Calculated properties

constrained RPA (on PBEsol's bands without spin) predicts that KCu(CO3)F in Pmc2_1 has an ion-to-ion electron-transfer cost over the orbitals' spread due to hopping of 1.25, a U/W (cRPA, frontier d bands) of 1.24 and a constrained-RPA on-site interaction U for the frontier d manifold of 2.1 eV.